DFT results

r²SCAN+rVV10 predicts that Nd2NI3 [C2/m] has an effective electron mass in the b direction of 0.69 m_e, an electron effective mass along a direction 12° from [100] of 1.4 m_e and an electron effective mass at 12° from the normal to the ab plane of 2.5 m_e.